Computed values

Formula	Symmetry	Case	Functional	Remark	Result
Ag3AuHg2O8	P-1	+2% [100] uniaxial strain	r2SCAN+D3(BJ)	-	calculated band gap Eg 0.9 eV
Ag3AlGa2O6	C2/m	+2% strain along [001], no Poisson relaxation	r²SCAN	-	mean NN distance 1.997 Å; shortest bond length from O to its first coordination sphere 1.933 Å; distance from oxygen to the furthest atom in its first coordination sphere 2.144 Å
SrMnO(BO3)	Pnma	-	r2SCAN+U	-	linear pressure coefficient of Eg 0.9 meV/GPa; calculated band-gap deformation potential dE_g/d ln V -0.10 eV; calculated logarithmic volume derivative of the minimum direct bandgap -0.63 eV; normalized volume derivative of the magnetic moment, (V/M)(dM/dV) 0.15; B 112 GPa
Cu2Cr3SnS8	R-3m	-	r²SCAN	-	bulk modulus K 91 GPa
CuAgAsP3	P2_1/c	-	AMSET without the carriers' screening of phonons (r2SCAN's bands fitted to HSE06's, with spin-orbit coupling)	-	S (AMSET, p = 10¹⁹ cm⁻³, T = 600 K) 392 uV/K; polar optical phonon scattering rate of holes in the pure crystal at 600 K 25.7 per ps
R-3 BiI3(0001) contacted by Pm-3m YMg(100)	-	-	r2SCAN+rVV10 with HSE06 band edges	this method failed a lab check: a barrier's change between two metals on one substrate	p-SBH 2.35 eV
MgZn4Ga	F-43m	-	r²SCAN	-	ωp 8.10 eV; rms electron group velocity at EF 12.0 ×10⁵ m/s; ρλ 9.39 ×10⁻¹⁶ Ω m²
BeBr2	Ibam	-	r2SCAN+rVV10	-	energy separation ΔE to the next valence band 0.32 eV
ErNiIn	P-62m	-	r²SCAN	-	CIELAB lightness 78; CIELAB a* -5; color parameter b* 3; chroma in the CIE L*a*b* colour space 6
LiBa3SbO6	R-3c	-	r²SCAN	-	root-mean-square displacement of oxygen along the c axis at 298 K 0.116 Å; r.m.s. amplitude of thermal vibration of O transverse to the c-axis at T = 298 K 0.106 Å
In0.4375Al0.5625As0.0625P0.9375/GaAs interface on GaAs(110)	-	-	HSE06 + spin-orbit coupling	-	valence band offset ΔEv (positive if lower in GaAs) -0.742 eV; calculated band gap Eg of In0.4375Al0.5625As0.0625P0.9375 2.144 eV; calculated band gap Eg of GaAs 1.304 eV
Hf2TiAlC4	Pmmm	-	r²SCAN	-	density 8.730 g/cm^3; mean NN distance 2.226 Å; lattice parameter a 3.196 Å; cell length b 4.454 Å; c-axis lattice parameter 6.412 Å; mean bond length between the Ti site and its 6 nearest neighbours 2.225 Å